[PET-MAD-S 1.6 (machine-learned potential)] SbTeSe₄ in C2 (remark: doubtful: it includes the strain energy of another functional's geometry): energy relative to the P2/m ordering = 0.123 meV atom⁻¹